Compound & Space group & Functional & Result \\
\hline
Ga8 Mg7 S8 Se12 Sn1 & P-1 & HSE06+D3 & cell volume V (72 atoms) 1554 Å³ \\
ordered Hf0.5Zr0.5O2 & Pban & MACE-MPA-0 (machine-learned potential) & cell volume V (12 atoms) 138.5 Å³ \\
F6 Na2 Th1 & P-62m & r²SCAN & cell volume V (9 atoms) 117.1 Å³ \\
Ag2CuIn & P-6m2 & PET-OMAD-S (machine-learned potential) & cell volume V 67.94 Å³; number of formula units Z 1; volume per atom 16.98 Å³ \\
Co1 Ge1 Pt3 Si3 & Pm & r²SCAN & cell volume V 115.8 Å³; number of formula units Z 1 \\
ordered Sc0.75Al0.25N & I-43m & r²SCAN & cell volume V (64 atoms) 681.6 Å³ \\
Ag1 Br6 Hg1 K1 & P1 & r2SCAN+rVV10 & cell volume V (Z = 1) 279.2 Å³ \\
TiGe2F8 & C2/c & r2SCAN+U+rVV10 & cell volume V (44 atoms) 620.0 Å³ \\
F12 Mn2 Na3 Rb1 & P-4m2 & PBE+U & cell volume V 263.7 Å³; number of formula units Z 1; volume per atom 14.65 Å³ \\
Gd4 Pt7 Si2 & Pbam & PBE+U & cell volume V 492.2 Å³; number of atoms in the cell 26 \\
ordered Zn0.75Cd0.25IrRhAl & P-43m & SOGGA & cell volume V 216.6 Å³; number of atoms in the cell 16; volume per atom 13.54 Å³ \\
Be2 Pb1 Sb4 Sn1 & I-4 & PET-OMAD-S (machine-learned potential) & cell volume V 448.3 Å³; number of formula units Z 2; volume per atom 28.02 Å³ \\
Ir2 Ti1 W1 & P4/mmm & GGA-PBEsol & cell volume V (4 atoms) 58.77 Å³ \\
Sr2BiFeO6 & P21/c & r2SCAN+U & cell volume V (Z = 2) 265.2 Å³ \\
ordered Ta3.5Nb0.5CN & Pm & PET-OMat-S (machine-learned potential) & cell volume V 165.4 Å³; number of atoms in the cell 12 \\
Ga3 Mg1 & Pm-3m & r²SCAN & cell volume V 71.35 Å³; number of formula units Z 1; volume per atom 17.84 Å³ \\